Computed values

r2SCAN meta-GGA predicts that Y3Ir3Ga (Cmcm) has a R(450 nm) of 44 %, a R(550 nm) of 49 %, a R(633 nm) of 56 % and a R(650 nm) of 57 %.
r2SCAN meta-GGA gives Mn2Pd3In intermetallic (Cmmm) a R(450 nm) of 58 %, a R(550 nm) of 57 %, a R(633 nm) of 55 % and a R(650 nm) of 55 %.
r2SCAN meta-GGA gives the yttrium ruthenium boride Y2Ru5B4 (Fmmm) a R(450 nm) of 43 %, a R(550 nm) of 42 %, a R(633 nm) of 45 % and a R(650 nm) of 47 %.
r2SCAN meta-GGA gives the calcium iridium phosphide CaIrP (P2_13) a R(450 nm) of 51 %, a R(550 nm) of 54 %, a R(633 nm) of 46 % and a R(650 nm) of 46 %.
r2SCAN meta-GGA predicts that RhPt2Cu intermetallic (I4/mmm) has a R(450 nm) of 69 %, a R(550 nm) of 73 %, a R(633 nm) of 75 % and a R(650 nm) of 76 %.
r2SCAN meta-GGA gives Y2RhZn16 intermetallic (R3m) a R(450 nm) of 59 %, a R(550 nm) of 56 %, a R(633 nm) of 59 % and a R(650 nm) of 60 %.
r2SCAN meta-GGA gives LaMg3 intermetallic (Fm-3m) a R(450 nm) of 68 %, a R(550 nm) of 68 %, a R(633 nm) of 60 % and a R(650 nm) of 59 %.
r2SCAN+rVV10 predicts that La6YS8 (Fm-3m) has a R(450 nm) of 12 %, a R(550 nm) of 10 %, a R(633 nm) of 13 % and a R(650 nm) of 17 %.
r2SCAN meta-GGA predicts that fluorite-type TbH2 has a R(450 nm) of 29 %, a R(550 nm) of 22 %, a R(633 nm) of 9 % and a R(650 nm) of 6 %.
r2SCAN meta-GGA predicts that the lanthanum gallium germanide La3Ga2Ge4 (C2/m) has a R(450 nm) of 45 %, a R(550 nm) of 48 %, a R(633 nm) of 51 % and a R(650 nm) of 51 %.
r2SCAN+rVV10 gives Hf3Bi2Te2 (C2/m) a R(450 nm) of 42 %, a R(550 nm) of 40 %, a R(633 nm) of 39 % and a R(650 nm) of 40 %.
r2SCAN meta-GGA predicts that Rh5Zn2Al (I4/mmm) has a R(450 nm) of 63 %, a R(550 nm) of 64 %, a R(633 nm) of 70 % and a R(650 nm) of 70 %.
r2SCAN meta-GGA predicts that Hf8AgZn3 intermetallic (P4/mmm) has a R(450 nm) of 56 %, a R(550 nm) of 52 %, a R(633 nm) of 50 % and a R(650 nm) of 51 %.
r2SCAN+rVV10 predicts that the hafnium tantalum selenide HfTaSe4 (C2/m) has a R(450 nm) of 29 %, a R(550 nm) of 38 %, a R(633 nm) of 41 % and a R(650 nm) of 41 %.
r2SCAN meta-GGA gives LuGa2 intermetallic (Imma) a R(450 nm) of 57 %, a R(550 nm) of 53 %, a R(633 nm) of 49 % and a R(650 nm) of 50 %.
r2SCAN meta-GGA gives IrPtGe2 (P21/m) a R(450 nm) of 48 %, a R(550 nm) of 47 %, a R(633 nm) of 48 % and a R(650 nm) of 48 %.
r2SCAN meta-GGA gives PtAg5Au4 intermetallic (P4/mmm) a R(450 nm) of 49 %, a R(550 nm) of 74 %, a R(633 nm) of 78 % and a R(650 nm) of 79 %.
r2SCAN meta-GGA gives BaAu4Sn (C2/m) a R(450 nm) of 52 %, a R(550 nm) of 61 %, a R(633 nm) of 63 % and a R(650 nm) of 63 %.
r2SCAN meta-GGA predicts that Sc5Ni6Al (Immm) has a R(450 nm) of 38 %, a R(550 nm) of 35 %, a R(633 nm) of 40 % and a R(650 nm) of 42 %.
r2SCAN meta-GGA predicts that HfPd2Au4 intermetallic (C2/m) has a R(450 nm) of 49 %, a R(550 nm) of 54 %, a R(633 nm) of 55 % and a R(650 nm) of 55 %.
r2SCAN+rVV10 predicts that the copper niobium selenide CuNb4Se8 (C2/m) has a R(450 nm) of 41 %, a R(550 nm) of 38 %, a R(633 nm) of 36 % and a R(650 nm) of 35 %.